First-principles data

Q: What does r2SCAN+rVV10 give for a-Si0.69Al0.31O0.487N0.905 (remark: a learned potential made the glass)?
A: The vibrational entropy at 300 K is 1.35 k_B per atom and the zero point energy EZP is 105 meV per atom.

Task: estimate the r2SCAN+rVV10 result for a-Si0.95Sr0.05O0.093N1.238 (remark: a learned potential made the glass).
Answer: vibrational entropy at 300 K 1.29 k_B per atom and zero point energy EZP 109 meV per atom